Calculated properties

BaPd2GeSb in P4/nmm, #129 by r²SCAN -> hull distance 30 meV per atom, cohesion energy 4.11 eV per atom, D(EF) 0.53 per eV per atom, γ_band 6.20 mJ/(mol K²), ρ 7.93 g cm⁻³, formation energy E_f calculated with spin–orbit coupling (SOC) -0.773 eV per atom
Y11Pd4Al9 in Cmmm by r²SCAN -> hull distance 13 meV per atom, cohesion energy 4.57 eV per atom, D(EF) 0.46 per eV per atom, γ_band 25.9 mJ/(mol K²), ρ 5.04 g cm⁻³
Sr2PdAg3Ga4 in P-4m2, #115 by PBEsol+DMFT -> linear specific heat coefficient γ 11.83 mJ/(mol K²)
Li3ScU2S6 in C2/m, #12 by r²SCAN -> hull distance 45 meV per atom, cohesion energy 4.93 eV per atom, D(EF) 0.12 per eV per atom, γ_band 3.5 mJ/(mol K²), ρ 4.98 g cm⁻³, formation energy E_f calculated with spin–orbit coupling (SOC) -1.804 eV per atom
Mg2Rh4GaSi in P4/mmm by PBEsol+DMFT -> linear specific heat coefficient γ 3.728 mJ/(mol K²)
half-Heusler MgNiSb in F-43m, #216 by r²SCAN -> lattice vibrational entropy at 50 K 7.2 J/(mol K), lattice vibrational entropy at 100 K 28.8 J/(mol K), lattice vibrational entropy at 200 K 67.8 J/(mol K), lattice vibrational entropy at 298 K 94.8 J/(mol K), lattice vibrational entropy at 600 K 145.2 J/(mol K), lattice vibrational entropy at 1000 K 183.0 J/(mol K)
Ag7NiF12 in R-3 by r2SCAN+U -> lattice vibrational entropy at 50 K 120 J/(mol K), lattice vibrational entropy at 100 K 280 J/(mol K), lattice vibrational entropy at 200 K 532 J/(mol K), lattice vibrational entropy at 298 K 708 J/(mol K), lattice vibrational entropy at 600 K 1042 J/(mol K), lattice vibrational entropy at 1000 K 1292 J/(mol K)
Rb3U3SnSe8 in R-3m, #166 by r2SCAN+rVV10 -> hull distance 5 meV per atom, cohesion energy 4.48 eV per atom, D(EF) 0.29 per eV per atom, γ_band 10.3 mJ/(mol K²), ρ 5.78 g cm⁻³, formation energy E_f calculated with spin–orbit coupling (SOC) -1.435 eV per atom
Sc3Pt4Ga4 in Immm by r²SCAN -> hull distance 93 meV per atom, cohesion energy 5.20 eV per atom, D(EF) 0.59 per eV per atom, γ_band 15.4 mJ/(mol K²), ρ 10.31 g cm⁻³, formation energy E_f calculated with spin–orbit coupling (SOC) -0.993 eV per atom
LaAuGa4 in P21/m by r²SCAN -> hull distance 109 meV per atom, cohesion energy 3.63 eV per atom, D(EF) 0.36 per eV per atom, γ_band 5.10 mJ/(mol K²), ρ 8.45 g cm⁻³, formation energy E_f calculated with spin–orbit coupling (SOC) -0.520 eV per atom
Mo2Te3Se in P3m1 by r2SCAN+rVV10 -> lattice vibrational entropy at 50 K 21.0 J/(mol K), lattice vibrational entropy at 100 K 67.8 J/(mol K), lattice vibrational entropy at 200 K 147.0 J/(mol K), lattice vibrational entropy at 298 K 201.6 J/(mol K), lattice vibrational entropy at 600 K 303.0 J/(mol K), lattice vibrational entropy at 1000 K 378.6 J/(mol K)
ordered InSb0.5As0.5 in P-4m2, #115 by r2SCAN+rVV10 -> lattice vibrational entropy at 50 K 14.8 J/(mol K), lattice vibrational entropy at 100 K 34.8 J/(mol K), lattice vibrational entropy at 200 K 63.8 J/(mol K), lattice vibrational entropy at 298 K 82.4 J/(mol K), lattice vibrational entropy at 600 K 116.6 J/(mol K), lattice vibrational entropy at 1000 K 141.8 J/(mol K)
Pd4InSb3 in Imm2, #44 by r²SCAN -> hull distance 0.0 meV per atom, cohesion energy 3.78 eV per atom, D(EF) 0.38 per eV per atom, γ_band 7.12 mJ/(mol K²), ρ 9.23 g cm⁻³, formation energy E_f calculated with spin–orbit coupling (SOC) -0.469 eV per atom
Ca2PtGe3 in Cm by r²SCAN -> hull distance 97 meV per atom, cohesion energy 4.30 eV per atom, D(EF) 0.24 per eV per atom, γ_band 3.42 mJ/(mol K²), ρ 6.68 g cm⁻³, formation energy E_f calculated with spin–orbit coupling (SOC) -0.712 eV per atom
1T-vanadium(IV) sulfide (VS2) in P-3m1, #164, under biaxial strain of -0.5% in the (10-10) plane by PBEsol+DMFT -> linear specific heat coefficient γ 7.359 mJ/(mol K²)
RaCr5Se8 in C2/m by r²SCAN -> hull distance 3 meV per atom, cohesion energy 3.82 eV per atom, D(EF) 0.33 per eV per atom, γ_band 10.8 mJ/(mol K²), ρ 6.03 g cm⁻³, formation energy E_f calculated with spin–orbit coupling (SOC) -1.027 eV per atom
Sr3Ca2Pt2 in C2/c by r²SCAN -> hull distance 12 meV per atom, cohesion energy 3.66 eV per atom, D(EF) 0.52 per eV per atom, γ_band 8.47 mJ/(mol K²), ρ 5.27 g cm⁻³, formation energy E_f calculated with spin–orbit coupling (SOC) -0.636 eV per atom
SrPd5Sn2 in Immm, #71 by r²SCAN -> hull distance 84 meV per atom, cohesion energy 4.16 eV per atom, D(EF) 0.48 per eV per atom, γ_band 9.04 mJ/(mol K²), ρ 8.89 g cm⁻³, formation energy E_f calculated with spin–orbit coupling (SOC) -0.551 eV per atom
NaZn13-type BaCu13 by r²SCAN -> molar heat capacity at constant volume at 50 K 101 J/(mol K), molar heat capacity at constant volume at 100 K 234 J/(mol K), molar heat capacity at constant volume at 200 K 312 J/(mol K), molar heat capacity at constant volume at 298 K 332 J/(mol K), molar heat capacity at constant volume at 600 K 344 J/(mol K), molar heat capacity at constant volume at 1000 K 347 J/(mol K)
Ca8Cu2Al in C2/m, #12 by r²SCAN -> hull distance 88 meV per atom, cohesion energy 2.57 eV per atom, D(EF) 0.60 per eV per atom, γ_band 15.6 mJ/(mol K²), ρ 2.28 g cm⁻³
Pa2GeAs3 in P-4m2, #115 by r²SCAN -> hull distance 0.0 meV per atom, cohesion energy 5.18 eV per atom, D(EF) 0.53 per eV per atom, γ_band 7.56 mJ/(mol K²), ρ 9.63 g cm⁻³, formation energy E_f calculated with spin–orbit coupling (SOC) -0.998 eV per atom
Ca4MgIr in C2/c, #15 by r²SCAN -> hull distance 37 meV per atom, cohesion energy 3.08 eV per atom, D(EF) 0.61 per eV per atom, γ_band 8.64 mJ/(mol K²), ρ 3.33 g cm⁻³, formation energy E_f calculated with spin–orbit coupling (SOC) -0.209 eV per atom
Cu2MnGaSe4 in I-4, #82 by r²SCAN -> hull distance 11 meV per atom, cohesion energy 3.57 eV per atom, D(EF) 0.38 per eV per atom, γ_band 7.28 mJ/(mol K²), ρ 5.34 g cm⁻³
melt-quenched amorphous Al2O3-doped SiO2 (20.5 mol% Al2O3) by r2SCAN+rVV10 (remark: a learned potential made the glass) -> vibrational entropy (300 K) 1.72 k_B per atom, zero-point vibrational energy (ZPVE) 100 meV per atom
Ni2FeSnO6 in R3, #146 by r2SCAN+U -> hull distance 70 meV per atom, D(EF) 0.19 per eV per atom, γ_band 4.4 mJ/(mol K²), ρ 6.23 g cm⁻³, formation energy E_f calculated with spin–orbit coupling (SOC) -1.452 eV per atom
rutile molybdenum(IV) oxide (MoO2) in P4_2/mnm, #136, (101) face, t_film = 5.2 Å by PBEsol+DMFT -> linear specific heat coefficient γ 1.806 mJ/(mol K²)
Sr2Pt5Zn5 in Pmmm, #47 by r²SCAN -> hull distance 67 meV per atom, cohesion energy 3.97 eV per atom, D(EF) 0.31 per eV per atom, γ_band 8.6 mJ/(mol K²), ρ 11.16 g cm⁻³, formation energy E_f calculated with spin–orbit coupling (SOC) -0.662 eV per atom
oxonium nitrate ((H3O)NO3) in Pna2_1, #33 by r2SCAN+rVV10 -> molar heat capacity at constant volume at 50 K 22.4 J/(mol K), molar heat capacity at constant volume at 100 K 46.4 J/(mol K), molar heat capacity at constant volume at 200 K 70.4 J/(mol K), molar heat capacity at constant volume at 298 K 89.6 J/(mol K), molar heat capacity at constant volume at 600 K 132.8 J/(mol K), molar heat capacity at constant volume at 1000 K 162.4 J/(mol K)
HfFeAl in Amm2, #38 by r²SCAN -> hull distance 9 meV per atom, cohesion energy 5.26 eV per atom, D(EF) 0.56 per eV per atom, γ_band 3.99 mJ/(mol K²), ρ 9.24 g cm⁻³, formation energy E_f calculated with spin–orbit coupling (SOC) -0.395 eV per atom
YAu2Si2 in I4/mmm, #139 by PET-OMAD-S (machine-learned potential) -> lowest optical phonon frequency at Γ (imaginary shown as negative) 55.30 cm-1, average linear CTE at 300 K 14.48 ×10⁻⁶ K⁻¹, average Grüneisen parameter at 300 K 2.467, constant-pressure heat capacity (Cp) at 300 K 119.10 J/(mol K), absolute entropy at 298.15 K 185.15 J/(mol K)
TaVC2 in R-3m, #166 by r²SCAN -> hull distance 62 meV per atom, D(EF) 0.35 per eV per atom, γ_band 3.32 mJ/(mol K²), ρ 10.49 g cm⁻³, formation energy E_f calculated with spin–orbit coupling (SOC) -0.582 eV per atom
Pt2FeAl in I4/mmm, #139 by r²SCAN -> hull distance 38 meV per atom, cohesion energy 5.59 eV per atom, D(EF) 0.31 per eV per atom, γ_band 2.96 mJ/(mol K²), ρ 13.93 g cm⁻³, formation energy E_f calculated with spin–orbit coupling (SOC) -0.664 eV per atom